Simulation summary

According to WC, VCrMnGe in F-43m (remark: doubtful: differences from other cells or methods may come from unequal k-meshes, smearings or other settings) has a net magnetization of 0.5 μ_B/atom.
According to DFT (r2SCAN), Al3Ca3N5 in P-1 has a net magnetization of 0.0 μ_B/atom.
According to DFT (r2SCAN), Co5B2As in I4/mcm has a net magnetization of 0.7 μ_B/atom.
At the TASK level, FeKSe2 in C2/c (ε_biax = +0.75% in the (001) plane) shows a net magnetization of 0.0 μ_B/atom.
According to r2SCAN+U, CrMoF5 in P21/c has a net magnetization of 0.0 μ_B/atom.
According to r2SCAN+rVV10, WBi6O12 in R-3 has a net magnetization of 0.0 μ_B/atom.
According to hybrid DFT (HSE06), AlNiCo2 in P4/mmm (-3% [110] uniaxial strain, lateral dimensions fixed) has a net magnetization of 0.8 μ_B/atom.
At the DFT (r2SCAN) level, chalcopyrite AgFeSe2 in I-42d shows a net magnetization of 0.0 μ_B/atom.